DFT results

With r2SCAN, we obtain for Ag4K2Se3 (space group No. 12) a unit-cell volume of 903.2 Å³ and a number of formula units Z of 4.
With r2SCAN+rVV10, we obtain for 2H-MoTe2 a volume of the conventional unit cell (Z = 2) of 154.7 Å³ and a volume per atom of 25.78 Å³.
With r2SCAN, we obtain for IrLi4Ge (space group No. 71) a unit cell volume of 163.0 Å³ and a number of formula units Z of 2.
Calculations on NaLaI4 (space group P2/m) with HSE06+D3 yield a unit-cell volume (6 atoms) of 236.5 Å³.
With PET-OMAD-S (machine-learned potential), we obtain for Pt4Tl2P3I3 (space group P3m1) a cell volume of 273.6 Å³ and a number of atoms in the cell of 12.
With HSEsol, we obtain for TeO2 (space group No. 43) a volume of the unit cell of 370.3 Å³, a number of formula units Z of 8 and a volume per atom of 15.43 Å³.
Calculations on Co3MoCr2Ta6 (space group No. 71) with r2SCAN yield a volume of the conventional unit cell (24 atoms) of 356.7 Å³ and a volume per atom of 14.86 Å³.
Calculations on Ag2InGaTe4 (space group I-42m) with PET-OMAD-S (machine-learned potential) yield a unit cell volume of 505.3 Å³ and a number of formula units Z of 2.
With rev-vdW-DF2, we obtain for AlB5P6 (space group No. 38) a unit-cell volume (Z = 2) of 406.8 Å³.
Calculations on CuHfSnO5 (space group P212121) with r2SCAN+rVV10 yield a volume of the unit cell (32 atoms) of 370.9 Å³.
Calculations on Ba4Pd8As4Bi3Sb (space group No. 38) with PBEsol (remark: doubtful: it relaxed to a cell whose proportions differ from the given one's by over 8%) yield a volume of the unit cell of 915.9 Å³ and a number of formula units Z of 2.
Calculations on Ge3Si3N8 (space group No. 166) with PET-OMAD-S+D3(BJ) (machine-learned potential) yield a conventional cell volume (hexagonal axes) of 374.6 Å³ and a number of formula units Z of 3.
Calculations on InZnY (space group No. 187) with r2SCAN yield a unit-cell volume of 67.83 Å³ and a number of atoms in the cell of 3.
With vdW-DF3-opt1, we obtain for ZrBa6Se5S3 (space group No. 42) a volume of the conventional unit cell (60 atoms) of 2070 Å³.
With r2SCAN, we obtain for Ni4GeSi (space group No. 189) a unit cell volume of 409.7 Å³ and a number of formula units Z of 6.
Calculations on Al2Ga3N2As3 (space group No. 44) with PBE yield a cell volume (20 atoms) of 359.4 Å³ and a volume per atom of 17.97 Å³.
Calculations on MnP-type PtGe (space group Pnma) with PET-OMat-S (machine-learned potential) yield a unit cell volume (8 atoms) of 134.7 Å³.
Calculations on Ni2Ir3Fe (space group No. 65) with r2SCAN yield a volume of the conventional unit cell (12 atoms) of 152.4 Å³.
With r2SCAN, we obtain for Fe2LaGe2 (space group No. 139) a cell volume (10 atoms) of 171.4 Å³ and a volume per atom of 17.14 Å³.
Calculations on Ca4TeSIBr (space group P2/m) with optPBE-vdW yield a conventional cell volume (8 atoms) of 236.2 Å³.
With MACE-MPA-0 (machine-learned potential), we obtain for PBr5 (space group No. 57) a unit cell volume of 977.1 Å³, a number of formula units Z of 4 and a volume per atom of 40.71 Å³.
With PBEsol, we obtain for rock salt PbPo a unit-cell volume of 284.1 Å³, a number of atoms in the cell of 8 and a volume per atom of 35.51 Å³.
Calculations on AlGa2Mn5 (space group No. 139) with r2SCAN yield a unit-cell volume of 224.5 Å³ and a number of atoms in the cell of 16.
Calculations on YCuZnAs2 (space group P3m1) with r2SCAN yield a unit cell volume of 97.35 Å³ and a number of atoms in the cell of 5.
With r2SCAN, we obtain for RhRu3 (space group No. 44) a cell volume V (Z = 2) of 108.3 Å³.
Calculations on orthorhombic κ-Ga2O3 with PBEsol yield a cell volume V of 408.6 Å³ and a number of formula units Z of 8.
With rev-vdW-DF2, we obtain for RhKSe2 (space group No. 160) a conventional cell volume (hexagonal axes) of 280.6 Å³, a number of formula units Z of 3 and a volume per atom of 23.38 Å³.
With PBE, we obtain for SnGeSi6 (space group No. 111) a conventional cell volume of 179.9 Å³ and a number of formula units Z of 1.
Calculations on K2NiF4-type SnSr2O4 (space group No. 139) with PBE yield a cell volume (Z = 2) of 214.3 Å³.
With r2SCAN+SOC, we obtain for RhIrMg4Ge2 (space group No. 187) a conventional cell volume (8 atoms) of 138.3 Å³.
Calculations on Cu3As (space group P-3m1) with r2SCAN yield a cell volume V of 110.6 Å³ and a number of formula units Z of 2.
With PBEsol, we obtain for Pt3Al4 (space group C2/m) a volume of the unit cell (14 atoms) of 204.3 Å³ and a volume per atom of 14.59 Å³.